Calculated properties

Crystal; Symmetry; Functional; Permittivity at 633 nm (ε1); Permittivity at 633 nm (ε2)
PdPt₃Sb₈; R3̄; r2SCAN meta-GGA; 18; 35
BaCaCu2Zn2; P-3m1; r2SCAN meta-GGA; -9.6; 12
CuAgAl; I4mm; r2SCAN meta-GGA; -9.6; 12
Ba₂Ag₅GaAl₄; Amm2; r2SCAN meta-GGA; -2.1; 22
CrFe₂Zn; Cmmm; r2SCAN meta-GGA; 2.5; 24
Sc₃ZnGa₃Ge₂; P6̄2m; r2SCAN meta-GGA; 2.8; 24
TiFeRh₂; P4/mmm; r2SCAN meta-GGA; 9.9; 34
Ho2Mo2C3; C2/m; r2SCAN meta-GGA; -0.75; 15
SrIrPdSn2; P4/nmm; r2SCAN meta-GGA; -8.2; 10
MgHf₂Ru₅B₂; P4/mbm; r2SCAN meta-GGA; 4.5; 15
In₂GaBi₂; Ibam; r²SCAN+rVV10; -34; 28
La3Mg2Zn; P4/mmm; r2SCAN meta-GGA; -5.8; 19
Pd₂Zn₂In; P4/mbm; r2SCAN meta-GGA; -10; 19
UOS; P4/nmm; r2SCAN meta-GGA; 8.5; 3.5
SrCaAg; Pnma; r2SCAN meta-GGA; -11; 7.2
Fe₅Si; Cmmm; r2SCAN meta-GGA; -4.9; 21
La₈GeAs₃Te₄; R3̄m; r²SCAN+rVV10; 6.4; 3.9
Ce2Ir3Be; R-3m; r2SCAN meta-GGA; 2.8; 31
TiPt₄In; Cmcm; r2SCAN meta-GGA; 9.1; 33
RhTi₂Se₆; C2/m; r²SCAN+rVV10; 11; 10
V₄AuGaN₂; P6̄m2; r2SCAN meta-GGA; 3.5; 27
Pt₅Cu₂Sn; Pbam; r2SCAN meta-GGA; -13; 22
MgHf2Zr; P4/mmm; r2SCAN meta-GGA; -7.6; 20
Li₃Hg; Fm3̄m; r2SCAN meta-GGA; -15; 3.5